Computed values

At the DFT-LDA level, MgCdPb2O4 (space group Pmm2) shows an electron effective mass m* of 0.68 mₑ.
At the r2SCAN+rVV10 level, ordered CsSn0.5Ge0.5Te2 (space group #14) (temperature: 300) shows a maximum directional lattice thermal conductivity at room temperature from the Boltzmann transport equation with r2SCAN of 0.21 W/mK, an isotopically pure average lattice thermal conductivity at room temperature (r2SCAN, BTE) of 0.21 W/mK, a four-phonon scattering rate of heat-carrying phonons normalized to their total rate at room temperature (Boltzmann equation, r2SCAN functional) of 15.8 %, a phonon MFP at 50% of cumulative κ_L at room temperature from the Boltzmann transport equation with r2SCAN of 4.4 nm, a κ_lat along the a axis at room temperature from the phonon Boltzmann equation in r2SCAN of 0.20 W/mK and a κ_L along b at room temperature (r2SCAN, phonon BTE) of 0.20 W/mK.
According to r2SCAN+rVV10, TaRb2Te3 (space group #2) has an average volume per atom of 41.4 Å3/atom.
At the r2SCAN+rVV10 level, Ni2TaSe2S (space group #11) shows an intraband plasma frequency of 1.70 eV, an RMS Fermi velocity of 1.81 ×10⁵ m/s, a product of electrical resistivity ρ and carrier mean free path λ of 34.4 ×10⁻¹⁶ Ω m², a smallest principal plasma frequency of 0.96 eV, a plasma frequency along the direction where it is highest of 2.43 eV and a figure of merit ρλ along the optimal transport axis of 18.2 ×10⁻¹⁶ Ω m².
At the r²SCAN level, Mn2MgSiO6 (space group #146) (remark: not the ground state) shows a net spin moment of 0.80 μ_B/atom.
According to HSE, Li4NI (space group Pbcm) has a computed direct gap E_g^dir of 2.81 eV, a computed band gap including spin-orbit coupling of 2.81 eV and a computed min. direct gap (incl. SOC) of 2.81 eV.
At the HSE level, cubic double perovskite ReZnBa2O6 shows a max. abs. magnetic moment per Re atom (within atomic spheres) of 0.45 Bohr magnetons.
According to r²SCAN, Sr4Rh3C5 (space group C2/m) has an intraband plasma frequency of 1.95 eV, an RMS Fermi velocity of 3.40 ×10⁵ m/s, a product of electrical resistivity ρ and carrier mean free path λ of 47.4 ×10⁻¹⁶ Ω m², a smallest principal plasma frequency of 0.35 eV, a plasma frequency along the direction where it is highest of 3.07 eV and a figure of merit ρλ along the optimal transport axis of 19.8 ×10⁻¹⁶ Ω m².
According to r²SCAN, IrNiVNb (space group #47) has an imaginary part of the dielectric constant due to interband transitions at 0.5 eV of 92, an imaginary part of the dielectric constant due to interband transitions at 0.75 eV of 52, an imaginary part of the dielectric constant due to interband transitions at 1 eV of 42, an imaginary part of the dielectric constant due to interband transitions at 1.25 eV of 42, an imaginary part of the dielectric constant due to interband transitions at 1.5 eV of 37 and an imaginary part of the dielectric constant due to interband transitions at 2 eV of 32.
According to r²SCAN, a neutral Bi-on-As antisite in HgBiAs (space group P3m1) (27-atom cell, from the pure elements) has an energy of formation of 0.12 eV.
According to r2SCAN+rVV10, CdAg2IBr3 (space group #1) has an energy above the hull (EAH) of 73 meV per atom, an E_coh of 2.52 eV atom⁻¹, a density of 5.20 g/cc and an E_form (SOC) of -0.570 eV atom⁻¹.
At the PBEsol+D3(BJ) level, La3Au3As2PH3 (space group R3) shows an enthalpy of formation of -0.87 eV atom⁻¹.